Simulation summary

Within HISS, SiTe (C2) (+0.5% uniaxial strain along [100]) is found to have a calculated energy gap of 1.02 eV. As measured, unstrained SiTe (amorphous) has an optical gap of 1.24 eV (mobility edge to mobility edge transition, pump-probe reflectivity).

Within r²SCAN+rVV10 with HSE06 band edges, H vacancy in C15H12Br2N2O3 (Cc) (site 4a at 0.25 0.03 0.76) (remark: further charges may be stable) is found to have a zero-phonon line for hole capture in charge state -1 of 1.62 eV, a d_FC (hole capture, initial charge state -1) of 0.33 eV, an average phonon energy for hole capture in charge state -1 of 110 meV, a classical barrier for nonradiative hole capture in charge state -1 of 1.27 eV, an emission peak energy for radiative hole capture in charge state -1 of 1.29 eV and a FWHM at room temperature of the luminescence from hole capture by a centre of charge -1 of 0.45 eV.